## orthorhombic MgSiAsP (space group I2_12_12_1)
derived from r²SCAN and from AFQMC on cohesion (with the RPA's size correction) results
cohesive energy per volume by AFQMC: 0.165 eV/Å³